Al8 Co1 Hf2 (P4/mmm) | r²SCAN | energy given off on taking up F2 10.20 eV per molecule | mass that the first step takes up as F2 13.5 %